First-principles data

V2SiO5 (P-1); hybrid DFT (HSE06) (remark: the magnetic order is undecided); total magnetic moment per atom 0.00 Bohr magnetons per atom
HfTiVS6 (P3m1), on the lattice of HfTiVSe6; rev-vdW-DF2; total magnetic moment per atom 0.11 Bohr magnetons per atom
Zr2Mn2GaGeC2 (P3m1), 2 + 2 superlattice; DFT (PBEsol); total magnetic moment per atom 0.30 Bohr magnetons per atom
RbFeIrO6 (C2); r2SCAN+U; total magnetic moment per atom 0.22 Bohr magnetons per atom